First-principles data

compound; symmetry; system; functional; result; measured
alpha-cristobalite silica(001) surface; -; film thickness 8.6 Å; DFT (LDA); surface energy 2.29 J/m²; SiO2 (amorphous, fused silica): mean surface energy 0.3 J/m² (approximate, solid-vapour)
ScAg2; I4/mmm, tetragonal; -; DFT-PBE; volume 19.0 Å³ per atom; -